{"formula": "AlOTi3", "sg": "Cmcm, orthorhombic", "case": "(010) surface plane, Ti termination above 2 O and, on the other side, 2 Ti termination above 2 Al", "xc": "DFT (r2SCAN)", "average surface energy of the two slab faces [J/m2]": 2.49, "mean direction-averaged surface stress (tensile positive) [N/m]": 2.0}